First-principles data

With r2SCAN meta-GGA, we obtain for La5YCu6 (space group Immm) a resistivity–mean free path product along the worst axis of 15.7 ×10⁻¹⁶ Ω m².
With r2SCAN meta-GGA, we obtain for LaScRuO6 (space group P312) a resistivity–mean free path product along the worst axis of 105 ×10⁻¹⁶ Ω m² and a current spin polarisation P of 100 %.
With r2SCAN+rVV10, we obtain for Pd5RhSe12 (space group C2/m) a resistivity–mean free path product along the worst axis of 91.1 ×10⁻¹⁶ Ω m².
Calculations on Sc2TiB6 (space group P6/mmm) with r2SCAN meta-GGA yield a resistivity–mean free path product along the worst axis of 16.4 ×10⁻¹⁶ Ω m².
Calculations on La2Cu2GeSi (space group P-6m2) with r2SCAN meta-GGA yield a resistivity–mean free path product along the worst axis of 108 ×10⁻¹⁶ Ω m².
Calculations on β-Ta3Ge with r2SCAN meta-GGA yield a resistivity–mean free path product along the worst axis of 40.7 ×10⁻¹⁶ Ω m².
Calculations on CaCo2As2 (space group P4/nmm) with r2SCAN meta-GGA yield a resistivity–mean free path product along the worst axis of 43.8 ×10⁻¹⁶ Ω m².
With r2SCAN meta-GGA, we obtain for ZrRhIn (space group Pnma) a resistivity–mean free path product along the worst axis of 28.7 ×10⁻¹⁶ Ω m².
With r2SCAN meta-GGA, we obtain for NbZnGa (space group P4/nmm) a resistivity–mean free path product along the worst axis of 39.3 ×10⁻¹⁶ Ω m².
With r2SCAN meta-GGA, we obtain for In6GaSn (space group P-1) a resistivity–mean free path product along the worst axis of 10.4 ×10⁻¹⁶ Ω m².
Calculations on Sc4Ru2PtSn (space group R-3m) with r2SCAN meta-GGA yield a resistivity–mean free path product along the worst axis of 19.7 ×10⁻¹⁶ Ω m².
With r2SCAN meta-GGA, we obtain for YNb2N4 (space group Cmcm) a resistivity–mean free path product along the worst axis of 99.0 ×10⁻¹⁶ Ω m².
Calculations on YbHfIr2 (space group P4/mmm) with r2SCAN meta-GGA yield a resistivity–mean free path product along the worst axis of 20.2 ×10⁻¹⁶ Ω m² and a current spin polarisation P of 44 %.
Calculations on SrAu2GaSn (space group P4/nmm) with r2SCAN meta-GGA yield a resistivity–mean free path product along the worst axis of 54.7 ×10⁻¹⁶ Ω m².
With r2SCAN meta-GGA, we obtain for Na3Cd3RuO8 (space group R-3m) a resistivity–mean free path product along the worst axis of 507 ×10⁻¹⁶ Ω m² and a current spin polarisation P of 100 %.
Calculations on Y2In2Al (space group C2/m) with r2SCAN meta-GGA yield a resistivity–mean free path product along the worst axis of 30.1 ×10⁻¹⁶ Ω m².
Calculations on Pd2InS3 (space group P-3m1) with r2SCAN meta-GGA yield a resistivity–mean free path product along the worst axis of 49.1 ×10⁻¹⁶ Ω m².
With r2SCAN meta-GGA, we obtain for Sc3HfZr2 (space group Pmmn) a resistivity–mean free path product along the worst axis of 20.5 ×10⁻¹⁶ Ω m².
With r2SCAN+rVV10, we obtain for Y4IrTe2S (space group P2/m) a resistivity–mean free path product along the worst axis of 30.9 ×10⁻¹⁶ Ω m².
Calculations on Ti4NiAu (space group P4/mmm) with r2SCAN meta-GGA yield a resistivity–mean free path product along the worst axis of 17.6 ×10⁻¹⁶ Ω m².
Calculations on CaPt2Ge2 (space group C2/m) with r2SCAN meta-GGA yield a resistivity–mean free path product along the worst axis of 23.7 ×10⁻¹⁶ Ω m².
With r2SCAN meta-GGA, we obtain for Ir2TiSn (space group I4/mmm) a resistivity–mean free path product along the worst axis of 78.3 ×10⁻¹⁶ Ω m².
Calculations on Au6Zn (space group R-3m) with r2SCAN meta-GGA yield a resistivity–mean free path product along the worst axis of 9.57 ×10⁻¹⁶ Ω m².
Calculations on Sc3ON2 (space group Immm) with r2SCAN meta-GGA yield a resistivity–mean free path product along the worst axis of 15.8 ×10⁻¹⁶ Ω m².